Computed values

formula, space group, theory, result
gallium tin selenide (Ga₂SnSe₄), No. 66, r²SCAN+rVV10, average volume of gallium atoms by Bader partitioning 13.6 Å^3; average volume of tin atoms by Bader partitioning 24.4 Å^3; average volume of selenium atoms by Bader partitioning 31.1 Å^3
BOS, No. 1, r²SCAN+rVV10, average volume of boron atoms by Bader partitioning 2.4 Å^3; average volume of oxygen atoms by Bader partitioning 16.3 Å^3; average volume of sulfur atoms by Bader partitioning 25.4 Å^3
Mg₂TiO₅B, No. 55, r²SCAN+U, average volume of magnesium atoms by Bader partitioning 4.6 Å^3; average volume of titanium atoms by Bader partitioning 8.1 Å^3; average volume of boron atoms by Bader partitioning 1.6 Å^3; average volume of oxygen atoms by Bader partitioning 13.8 Å^3
Ca2GeAs2, Cmc21, r2SCAN, average volume of calcium atoms by Bader partitioning 14.6 Å^3; average volume of germanium atoms by Bader partitioning 23.3 Å^3; average volume of arsenic atoms by Bader partitioning 34.6 Å^3
barium palladium arsenide (Ba₂Pd₅As₄), No. 69, r2SCAN, average volume of barium atoms by Bader partitioning 27.1 Å^3; average volume of palladium atoms by Bader partitioning 20.2 Å^3; average volume of arsenic atoms by Bader partitioning 20.8 Å^3
TaFeRuPt intermetallic, No. 47, r2SCAN, average volume of tantalum atoms by Bader partitioning 12.5 Å^3; average volume of iron atoms by Bader partitioning 10.9 Å^3; average volume of ruthenium atoms by Bader partitioning 16.0 Å^3; average volume of platinum atoms by Bader partitioning 18.7 Å^3
CoIrPt₆ intermetallic, No. 139, r2SCAN, average volume of cobalt atoms by Bader partitioning 9.3 Å^3; average volume of iridium atoms by Bader partitioning 15.1 Å^3; average volume of platinum atoms by Bader partitioning 15.5 Å^3
Na₄Se₃S, No. 156, r2SCAN, average volume of sodium atoms by Bader partitioning 9.8 Å^3; average volume of selenium atoms by Bader partitioning 39.9 Å^3; average volume of sulfur atoms by Bader partitioning 36.5 Å^3
Y₂Pd₃Au₃ intermetallic, No. 155, r2SCAN, average volume of yttrium atoms by Bader partitioning 13.7 Å^3; average volume of palladium atoms by Bader partitioning 19.6 Å^3; average volume of gold atoms by Bader partitioning 22.1 Å^3
Sr12Cu6In, Im-3, r2SCAN, average volume of strontium atoms by Bader partitioning 27.7 Å^3; average volume of copper atoms by Bader partitioning 39.0 Å^3; average volume of indium atoms by Bader partitioning 77.3 Å^3
YAgMgF6, P42nm, r2SCAN, average volume of silver atoms by Bader partitioning 19.7 Å^3; average volume of yttrium atoms by Bader partitioning 12.6 Å^3; average volume of magnesium atoms by Bader partitioning 4.6 Å^3; average volume of fluorine atoms by Bader partitioning 15.7 Å^3
Cr₂SeSBr₂, No. 25, r²SCAN+rVV10, average volume of chromium atoms by Bader partitioning 10.1 Å^3; average volume of selenium atoms by Bader partitioning 25.6 Å^3; average volume of sulfur atoms by Bader partitioning 24.2 Å^3; average volume of bromine atoms by Bader partitioning 33.7 Å^3
strontium silver iridium oxide (Sr₂AgIrO₆), No. 2, r2SCAN, average volume of silver atoms by Bader partitioning 15.8 Å^3; average volume of strontium atoms by Bader partitioning 16.4 Å^3; average volume of iridium atoms by Bader partitioning 10.5 Å^3; average volume of oxygen atoms by Bader partitioning 13.0 Å^3
Ba4RhO, P2/m, r²SCAN+rVV10, average volume of barium atoms by Bader partitioning 42.5 Å^3; average volume of rhodium atoms by Bader partitioning 39.8 Å^3; average volume of oxygen atoms by Bader partitioning 17.7 Å^3
Au₄ZnIn₂Sn₃ intermetallic, No. 156, r2SCAN, average volume of gold atoms by Bader partitioning 24.9 Å^3; average volume of zinc atoms by Bader partitioning 16.3 Å^3; average volume of indium atoms by Bader partitioning 20.9 Å^3; average volume of tin atoms by Bader partitioning 22.9 Å^3
rubidium copper cadmium fluoride (RbCuCdF₆), No. 74, r2SCAN, average volume of rubidium atoms by Bader partitioning 26.8 Å^3; average volume of copper atoms by Bader partitioning 6.9 Å^3; average volume of cadmium atoms by Bader partitioning 14.4 Å^3; average volume of fluorine atoms by Bader partitioning 14.5 Å^3